Calculated properties

r2SCAN+U predicts that Al2NiLa3O9 (P-3m1, trigonal) has a perceptual lightness L* of 37, a CIE 1976 a* coordinate of 4, a CIELAB b* of -6 and a CIELAB chroma C* of 7. DFT (r2SCAN) predicts that Al4La (I4/mmm, tetragonal) has a perceptual lightness L* of 81, a CIE 1976 a* coordinate of 3, a CIELAB b* of -4 and a CIELAB chroma C* of 5.